DFT results

crystal	space group	method	result
Sn$_{2}$Cr	C2/c	PBE	unit-cell volume (24 atoms) 493.2 Å³
AlBiB$_{2}$O$_{6}$	C2	PBEsol	cell volume 281.7 Å³; number of formula units Z 2
AuNa$_{3}$O	Pm-3m	SevenNet-0 (machine-learned potential)	unit cell volume 99.86 Å³; number of atoms in the cell 5; volume per atom 19.97 Å³
AlCuCs$_{2}$Cl$_{2}$F$_{4}$	P2$_{1}$/m	HSE06	unit cell volume (Z = 2) 600.6 Å³